Calculations on TlSb$_{3}$F$_{18}$ (space group P$\bar{3}$) with r2SCAN+rVV10 yield an E$_{hull}$ of 0.0 meV per atom, an E$_{coh}$ per atom of 3.61 eV atom⁻¹, a mass per unit volume of 4.78 g cm⁻³ and a formation enthalpy with spin-orbit coupling of -2.381 eV atom⁻¹.
With G0W0 with spin-orbit coupling, we obtain for Hf$_{3}$WN$_{6}$ (space group Cmc2$_{1}$) a theoretical E$_{gap}$ of 2.6 eV.
With PET-OMat-S (machine-learned potential), we obtain for ScInAl$_{2}$N$_{4}$ (space group P$\bar{4}$m2) ((001) in-plane biaxial strain of +2.4%, no out-of-plane cell relaxation) an E$_{strain}$ of 15.01 meV per atom and an average in-plane stress (tensile positive) of 7.452 GPa.
Calculations on NbVW (space group P-3m1) (+1.8% shear strain between [0001] and [1-100]) with HISS (remark: doubtful: it relaxed to a cell whose proportions differ from the given one's by over 8%) yield a lowest zone-centre optic mode frequency (negative when imaginary) of 126.3 cm⁻¹.
With r2SCAN+rVV10, we obtain for PdTeI$_{2}$ (space group P$\bar{1}$) a shear modulus of elasticity of 11 GPa and a Young's modulus of 28 GPa.
With r2SCAN+rVV10, we obtain for C$_{13}$H$_{17}$N$_{3}$O$_{4}$ (space group P$\bar{1}$) a volume of 8 Å³ per atom.
With DFT (r2SCAN), we obtain for LaSbO (space group I4/mmm) an abs(C$_{Q}$) for Sb of 552 MHz, a highest Sb NQR frequency of 165 MHz, a principal EFG component V$_{zz}$ at the O site of 0.06 ×10²¹ V/m², a (V$_{xx}$ − V$_{yy}$)/V$_{zz}$ at the O site of 0.00, an abs(C$_{Q}$) for O of 0.037 MHz and a highest O NQR frequency of 0.011 MHz.
With r2SCAN+rVV10 with HSE06 band edges, we obtain for the V$_{\mathrm{Ba}}$ defect in Ba$_{2}$SrAs$_{4}$ (space group Fdd2) (at the chemical potential limit most favorable to the defect) (remark: further charges may be stable) an E$_{form}$ (E$_{F}$ at midgap) of 2.03 eV.
Calculations on Nb$_{2}$MnAl$_{3}$ (space group P6$_{3}$/mmc) with DFT (r2SCAN) yield a heat of formation of -0.4 eV atom⁻¹.
With DFT (r2SCAN), we obtain for Mg$_{2}$Ti$_{4}$CN (space group P$\bar{3}$m1) a resistivity × MFP, worst axis of 42.3 ×10⁻¹⁶ Ω m².
Calculations on FeRh$_{2}$Ir$_{8}$ (space group C2/m) with DFT (r2SCAN) yield a K$_{0}$ of 334 GPa.
Calculations on GdMnSbO$_{6}$ (space group P312) with r2SCAN+U yield a first-neighbor distance r(Mn–O) of 1.91 angstrom, a first-neighbor distance r(Sb–O) of 1.98 angstrom and a first-neighbor distance r(Gd–O) of 2.34 angstrom.